Calculations on C₁₄H₁₀S₅ in P1̄, no. 2 with r2SCAN+rVV10 yield a shortest C–H distance of 1.08 Å, a nearest-neighbour C–C distance of 1.35 Å and a shortest C–S distance of 1.72 Å. With DFT-r2SCAN, we obtain for SrCu11 in I41/amd an imaginary part of the interband dielectric function at 0.5 eV of 153, an imaginary part of the interband dielectric function at 0.75 eV of 59, an imaginary part of the interband dielectric function at 1 eV of 34, an imaginary part of the interband dielectric function at 1.25 eV of 21, an imaginary part of the interband dielectric function at 1.5 eV of 12 and an imaginary part of the interband dielectric function at 2 eV of 9.7. With DFT-HSE06, we obtain for Na₃Co₃MnO₈ in R3̄m, no. 166 a magnitude of the largest Mn magnetic moment within atomic spheres of 2.67 μB. Calculations on a lead substitutional on bismuth (Pb_Bi) in BiSbTe₃ in P2/m, no. 10 (optimal growth conditions for forming the defect) with r2SCAN+rVV10 with HSE06 band edges yield a defect formation energy ΔHD,q (q = 0, EF = EV) of 0.30 eV and a defect formation energy ΔHD,q (q = -1, EF = EV) of 0.30 eV.